Computed values

r2SCAN with HSE06 band edges predicts that As_S in Cu₃PSe₂S₂ (No. 31) has a unpaired electrons (charge 0) of 1 and a unpaired electrons (charge -1) of 0.00. r2SCAN+rVV10 predicts that LiZnGe₂N₄ (No. 82) has a volume of 11.1 Å³/atom. r2SCAN+U gives NaAcCoO4 (P21/m) a largest spin moment within a sphere of 2.95 μB. MACE-MPA-0 (machine-learned potential) predicts that TiNi₅ (No. 65) (under uniaxial strain of -1% in the [001] direction) has a volume of 11.5 Å³/atom. r²SCAN gives ordered Ge₀.₅Si₀.₅ (No. 187) (at T = 600 K) a lattice thermal conductivity within one 100 nm grain (a) of 15 W/(m K), a lattice thermal conductivity within one 100 nm grain (b) of 15 W/(m K) and a lattice thermal conductivity within one 100 nm grain (c) of 11 W/(m K). r²SCAN gives ZrPt₅P (No. 123) an elastic constant (C11) of 298 GPa, an elastic constant (C12) of 213 GPa, an elastic constant (C13) of 175 GPa, an elastic constant (C33) of 344 GPa, an elastic constant (C44) of 51.7 GPa and an elastic constant (C66) of 97.1 GPa. r²SCAN predicts that BeCu₂SnTe₄ (No. 121) has a volume of 27.0 Å³/atom. r²SCAN predicts that RuP3O9 (P-1) (at 600 K) has a cubic forces at classical thermal displacements percent of harmonic of 19, a four phonon percent of heat carrying phonons scattering of 35 and a tunnelling percent of conductivity of 20. r2SCAN+U+rVV10 predicts that PaTiBr6 (C2/m) has a hole density of states mass of 19 m_e, an effective density of valence states at 300 K of 2.1e+21 per cm³, a distance to the next valence band of its spin of 0.36 eV and a distance to the valence top of the other spin of 2.18 eV. r2SCAN+U gives CuCo₃(PO₄)₄ (No. 6) a nearest neighbours (P–O) of 1.50 Å, a nearest neighbours (Cu–O) of 1.80 Å and a nearest neighbours (Co–O) of 1.85 Å. r²SCAN predicts that AgSb(PO4)2 (P-3) (remark: has imaginary modes; without LO-TO splitting) has a top optical phonon of 1264 cm-1. r²SCAN gives Ca₃AgAl₃Ge₂ (No. 189) an interband ε2 (3 eV) of 18 and an interband ε2 (5 eV) of 5.6. r²SCAN predicts that a dilute solid solution of phosphorus in Fe₂Si (No. 164) (remark: it replaces Si; with a chemical potential of -0.39 eV for the replaced atom) has a heat of solution from its element of -0.04 eV. r²SCAN predicts that Nb₃IrN (No. 63) (remark: elastically unstable) has a density of 11 g/cm³. r2SCAN+rVV10 predicts that LiSrAlSb₂ (No. 156) has an electron mass (in the ab plane) of 0.085 m_e and an electron mass (along c) of 0.31 m_e. r2SCAN+rVV10 predicts that glassy Al₀.₄₃B₀.₃₁Si₀.₁₈Ba₀.₀₈O₀.₈₇₄N₀.₄₅ (remark: a learned potential made the glass) has a harmonic heat capacity (500 K) of 0.886 J/(g K) and a harmonic heat capacity (600 K) of 0.945 J/(g K). r²SCAN gives K₂RbLaI₆ (No. 146) a calculated smallest direct gap of 3.711 eV. r2SCAN+rVV10 shifted to the HSE06 gap predicts that C₁₀H₁₃NaO₉ (No. 2) has an onset of direct absorption at 1 per μm of 6.85 eV, a calculated onset above band gap of 0.16 eV, an onset of direct absorption at 10 per μm of 7.46 eV, a direct absorption at 589 nm of 0.00 per μm and an efficiency of an ideal solar cell 0.5 μm thick by direct absorption of 0.0 %. r2SCAN+rVV10 gives YIn₅I₈ (No. 5) a calculated band gap of 2.26 eV. HSE gives RbAgRu2O8 (C2/m) a sizes of the largest moments within atomic spheres (Ru) of 0.39 μB and a sizes of the largest moments within atomic spheres (O) of 0.12 μB. GGA-PBEsol gives La₂PSe (No. 166) a bulk modulus of 78 GPa. r²SCAN gives Cu2Ga3 (P-3m1) (+0.75% uniaxial strain along [0001]) a lattice constant a of 4.148 Å, a lattice constant c of 5.031 Å, a density of 7.449 g/cm³, a mean distance to the nearest neighbour of 2.477 Å, a shortest distance from Cu to its first shell of neighbours of 2.470 Å and a longest distance from Cu to its first shell of neighbours of 2.814 Å. r2SCAN+rVV10 predicts that the (111) surface of Cs2WSe4 (Pnma) has a surface energy of 0.24 J/m2. r²SCAN predicts that La₈Co₃Pt₂ (No. 12) has a calculated band gap with spin-orbit coupling of 0.00 eV. r²SCAN gives Au₈In (No. 139) a permittivity at 633 nm (ε1) of -12 and a permittivity at 633 nm (ε2) of 3.6. r²SCAN predicts that LaMg2TaN4 (Pmn21) (at 300 K) has a frequency below which heat is carried (50%) of 48 cm-1 and a frequency below which heat is carried (90%) of 160 cm-1. r2SCAN+U gives neutral V_O in trirutile-type NiSb₂O₆ (Wyck. 4f, frac. coords [0.31, 0.31, 0], O-rich regime) a defect formation energy of 4.06 eV. LDA predicts that Mg₆TiO₈ (No. 225) (ε = +1.5% along [001], all other strain components zero) has a lowest optical phonon at the zone centre (negative if imaginary) of 187.4 cm⁻¹. r²SCAN gives Sc4NiRh2Pt (R-3m) a states at Fermi level with spin-orbit coupling of 0.47 per eV per atom and a cohesive energy with spin-orbit coupling of 5.49 eV/atom. GGA-PBEsol gives SrMgCuZn (R3m) a phonon-limited resistivity at 300 K of 12.1 μΩ cm. r2SCAN+rVV10 and r2SCAN predicts that Zn2P2S6 (C2/m) has a strongest Raman line of 386 cm-1, a strongest Raman line percent of area of 39, a strongest Raman line efficiency of 1700 ×10⁻⁹ per cm per sr, a total Raman efficiency of 4200 ×10⁻⁹ per cm per sr and a mean electronic permittivity of 6.04. r²SCAN predicts that the Fe₃Co₇(312̄) surface (No. 12) has a surface energy of 2.52 J/m2.